Simulation summary

Compound  Symmetry  System  Theory  Remark  Result  measured
CuInTe2  I-42d  -  DD-r2SCANH with spin-orbit coupling  -  computed Eg 0.72 eV  band gap 0.95 eV (chalcopyrite, 298 K)
In5GaP3As3  Pmm2  germanium incorporated on the phosphorus sublattice (site 3 of 3), 1 out of 6  r2SCAN meta-GGA  doubtful  substitution energy 1.47 eV  -
BaAlGe  P-6m2  -  r2SCAN meta-GGA  -  elastic shear modulus 38 GPa; E 90 GPa  -
Ti2In  Cmcm  -  DFT (PBEsol)  -  cell volume per atom 17.9 A^3/atom  -
In2Ga3N3Bi2  R3m  -  r2SCAN meta-GGA  -  lowest ω_opt(Γ) (< 0 if imaginary) -30.32 cm-1  -
Ba2ZrSe4  I4/mmm  -  r2SCAN+rVV10 and r2SCAN  -  electron polaron coupling constant α 1.58; electron-polaron binding energy Eb 36 meV; polaron effective mass m*p (electron) 0.40 m₀; hole Fröhlich coupling constant 2.72; hole-polaron binding energy Eb 63 meV; polaron-renormalized hole effective mass 1.7 m₀  -
a-As35Sb14Se51  -  -  HSE06 hybrid DFT  a learned potential made the glass  computed energy gap excluding band tails 2.010 eV  -
ordered Mg0.5Cd0.5Cl2  C2/m  -  r2SCAN+rVV10  -  hole effective mass along [010] 1.9 m₀; hole eff. mass (14° from ab-plane normal) 2.3 m₀; effective mass of holes at 14° to the a-axis 4.7 m₀  -
Cs2ThTe3  C2/m  -  HSE06 hybrid DFT  -  300 K lattice thermal conductivity (LTC) along a from the Peierls–Boltzmann equation using HSE06 0.47 W m⁻¹ K⁻¹; phononic thermal conductivity κph parallel to the crystallographic b axis at 300 K from the BTE at the HSE06 level 0.37 W m⁻¹ K⁻¹; c-axis lattice thermal conductivity at 300 K from the Boltzmann transport equation with HSE06 0.36 W m⁻¹ K⁻¹; mean free path above which phonons carry half of the heat at 300 K (Boltzmann transport, HSE06) 4.2 nm; direction-averaged LTC in the isotopically pure limit at 300 K (phonon BTE at the HSE06 level) 0.39 W m⁻¹ K⁻¹; proportion of heat-carrying phonon scattering due to 4-phonon interactions at 300 K (Peierls-Boltzmann equation, HSE06 hybrid functional) 25.5 %  -
PtPd3  Pmm2  -  PET-OMAD-S (machine-learned potential)  -  cell volume per atom 14.7 A^3/atom  -
CaCdPb  P-62m  -  r2SCAN+SOC  The undoped crystal's own electrons and holes change the coefficient by 10 μV/K or more up to 10²⁰ per cm³ at 300 K, up to 10²¹ at 600 K and up to 10²¹ at 900 K, and the second set's often at heavier doping and lower temperature too. Those values, of which some even have their sign reversed, hang on the overlap, and on giving electrons and holes the same relaxation time. r2SCAN can close a real gap. HSE06 gives these bands no gap  ratio of a-axis electrical conductivity to relaxation time at 300 K without doping 110 ×10¹⁸ per Ω m s; ratio of a-axis electrical conductivity to relaxation time at 600 K without doping 100 ×10¹⁸ per Ω m s; ratio of a-axis electrical conductivity to relaxation time at 900 K without doping 100 ×10¹⁸ per Ω m s; ratio of c-axis electrical conductivity to relaxation time at 300 K without doping 82 ×10¹⁸ per Ω m s; ratio of c-axis electrical conductivity to relaxation time at 600 K without doping 85 ×10¹⁸ per Ω m s; ratio of c-axis electrical conductivity to relaxation time at 900 K without doping 90 ×10¹⁸ per Ω m s  -
Ca2GaSi  Amm2  -  r2SCAN meta-GGA  -  unscreened Drude plasma energy 2.63 eV; lowest principal unscreened plasma frequency 1.40 eV; lowest plasmon excitation energy 13.06 eV; interband absorption onset energy 0.37 eV; total solar absorptance of an opaque surface 56 %; visible light transmission (VLT) through a 10 nm film 29 %  -